DFT (r2SCAN) predicts that B4VZr [No. 191] has a shear modulus μ of 238 GPa, a Young's modulus E of 550 GPa, a transverse contraction ratio of 0.15, a density of 5.71 g/cm3, a bulk modulus B of 262 GPa and an A^U of 0.12.
DFT (r2SCAN) predicts that AgAu2YZn2 [No. 164] has a shear modulus μ of 34.8 GPa, a Young's modulus E of 93.7 GPa, a transverse contraction ratio of 0.35, a density of 10.8 g/cm3, a bulk modulus B of 97.7 GPa and an A^U of 0.32.
DFT (r2SCAN) predicts that AgHf2N [No. 194] has a shear modulus μ of 65 GPa and a Young's modulus E of 171 GPa.
DFT (r2SCAN) gives C2NbZr [No. 166] a shear modulus μ of 198 GPa and a Young's modulus E of 477 GPa. Experimentally, Zr0.5Nb0.5C (alloy, Fm-3m) has a Young's modulus of 451 GPa (before irradiation).
DFT (r2SCAN) predicts that Al4Au3NiY2 [No. 115] has a shear modulus μ of 38.2 GPa, a Young's modulus E of 103 GPa, a transverse contraction ratio of 0.35, a density of 8.31 g/cm3, a bulk modulus B of 114 GPa and an A^U of 0.16.
r²SCAN+rVV10 predicts that Te3Se [P3121] has a shear modulus μ of 13 GPa and a Young's modulus E of 34 GPa.
DFT (r2SCAN) gives O6SnSrW [No. 163] a shear modulus μ of 42.8 GPa, a Young's modulus E of 112 GPa, a transverse contraction ratio of 0.31, a density of 6.19 g/cm3, a bulk modulus B of 84.0 GPa and an A^U of 1.4.
r²SCAN+U gives double perovskite La2MnO6Ti a shear modulus μ of 72.0 GPa, a Young's modulus E of 188 GPa, a transverse contraction ratio of 0.30, a density of 6.19 g/cm3, a bulk modulus B of 158 GPa and an A^U of 0.16.
r²SCAN+rVV10 predicts that Cu2Mg2(PO4)2(OH)2·5H2O [No. 15] has a shear modulus μ of 32.1 GPa, a Young's modulus E of 84.1 GPa, a transverse contraction ratio of 0.31, a density of 2.85 g/cm3, a bulk modulus B of 72.6 GPa and an A^U of 0.53. As measured, it has a density of 2.782 g/cm³ (nissonite, X-ray density).
DFT (r2SCAN) gives LaMg2Ag2In2 [R-3m] a shear modulus μ of 25.1 GPa, a Young's modulus E of 65.8 GPa, a transverse contraction ratio of 0.31, a density of 6.38 g/cm3, a bulk modulus B of 56.9 GPa and an A^U of 3.4.
r²SCAN+rVV10 gives Cd4S3Te [No. 160] a shear modulus μ of 15.2 GPa, a Young's modulus E of 41.8 GPa, a transverse contraction ratio of 0.38, a density of 5.14 g/cm3, a bulk modulus B of 55.9 GPa and an A^U of 1.4.
DFT (r2SCAN) predicts that AuRhZn2 [No. 123] has a shear modulus μ of 67.9 GPa, a Young's modulus E of 180 GPa, a transverse contraction ratio of 0.32, a density of 12.5 g/cm3, a bulk modulus B of 169 GPa and an A^U of 0.58.
DFT (r2SCAN) predicts that AsNb2Sn2Zr3 [No. 87] has a shear modulus μ of 59 GPa and a Young's modulus E of 154 GPa.
r²SCAN+rVV10 predicts that KAuTe [P63/mmc] has a shear modulus μ of 18.2 GPa, a Young's modulus E of 46.4 GPa, a transverse contraction ratio of 0.27, a density of 6.63 g/cm3, a bulk modulus B of 26.3 GPa and an A^U of 1.4.
r²SCAN+U gives CaMn2SnO6 [P21] a shear modulus μ of 91 GPa and a Young's modulus E of 235 GPa.
r²SCAN+rVV10 gives Nb3SeS3 [P63/m] a shear modulus μ of 51 GPa and a Young's modulus E of 129 GPa.
DFT (r2SCAN) predicts that Hf2P2Sc [No. 127] has a shear modulus μ of 96.2 GPa, a Young's modulus E of 234 GPa, a transverse contraction ratio of 0.22, a density of 8.88 g/cm3, a bulk modulus B of 137 GPa and an A^U of 0.07.
DFT (r2SCAN) predicts that Cs4F9H3La2Na2 [No. 221] has a shear modulus μ of 16 GPa and a Young's modulus E of 40 GPa.
DFT (r2SCAN) gives TaW3 [No. 10] a shear modulus μ of 130 GPa, a Young's modulus E of 339 GPa, a transverse contraction ratio of 0.31, a density of 18.6 g/cm3, a bulk modulus B of 292 GPa and an A^U of 0.08.
DFT (r2SCAN) predicts that Tm5(BO3)2F9 [C2/c] has a shear modulus μ of 63.7 GPa, a Young's modulus E of 166 GPa, a transverse contraction ratio of 0.30, a density of 7.87 g/cm3, a bulk modulus B of 135 GPa and an A^U of 0.53.
r²SCAN+rVV10 gives magnesium indium telluride (MgIn2Te4) [No. 166] a shear modulus μ of 13.3 GPa, a Young's modulus E of 34.3 GPa, a transverse contraction ratio of 0.29, a density of 5.31 g/cm3, a bulk modulus B of 26.8 GPa and an A^U of 0.70. Measurements on MgIn2Te4 (β-Cu2HgI4 type, I-42m) find a density of 5.39 g/cm³.
DFT (r2SCAN) gives CGa2Ti6 [No. 123] a shear modulus μ of 81 GPa and a Young's modulus E of 203 GPa.
r²SCAN+rVV10 predicts that C10H8MnN14 [P-1] has a shear modulus μ of 5.8 GPa, a Young's modulus E of 15.5 GPa, a transverse contraction ratio of 0.33, a density of 1.73 g/cm3, a bulk modulus B of 14.2 GPa and an A^U of 1.5.
DFT (r2SCAN) predicts that SmCuTeS [Pbca] has a shear modulus μ of 33.7 GPa, a Young's modulus E of 87.3 GPa, a transverse contraction ratio of 0.30, a density of 6.82 g/cm3, a bulk modulus B of 70.5 GPa and an A^U of 0.32.
DFT (r2SCAN) gives V3FeNi2Si3 [Amm2] a shear modulus μ of 114 GPa and a Young's modulus E of 282 GPa.
r²SCAN+rVV10 predicts that Ag2BaSiTe4 [No. 23] has a shear modulus μ of 12.8 GPa, a Young's modulus E of 33.9 GPa, a transverse contraction ratio of 0.32, a density of 5.88 g/cm3, a bulk modulus B of 28.1 GPa and an A^U of 1.2.
DFT (r2SCAN) predicts that InSe2TlY4 [No. 187] has a shear modulus μ of 33 GPa and a Young's modulus E of 85 GPa.
DFT (r2SCAN) predicts that Ga2PtRhSr [No. 119] has a shear modulus μ of 47.6 GPa, a Young's modulus E of 121 GPa, a transverse contraction ratio of 0.27, a density of 9.00 g/cm3, a bulk modulus B of 86.4 GPa and an A^U of 0.28.
r²SCAN+rVV10 predicts that BaCu [No. 194] has a shear modulus μ of 7 GPa and a Young's modulus E of 20 GPa.
DFT (r2SCAN) gives Mn2Pd9Ta [No. 123] a shear modulus μ of 69.1 GPa, a Young's modulus E of 183 GPa, a transverse contraction ratio of 0.33, a density of 11.5 g/cm3, a bulk modulus B of 176 GPa and an A^U of 1.1.
r²SCAN+rVV10 gives Ba3GaZn [No. 63] a shear modulus μ of 11.8 GPa, a Young's modulus E of 28.8 GPa, a transverse contraction ratio of 0.22, a density of 4.70 g/cm3, a bulk modulus B of 16.9 GPa and an A^U of 0.55.
DFT (r2SCAN) gives Ag5AlLa6 [No. 65] a shear modulus μ of 17.3 GPa, a Young's modulus E of 46.9 GPa, a transverse contraction ratio of 0.35, a density of 6.96 g/cm3, a bulk modulus B of 53.2 GPa and an A^U of 0.81.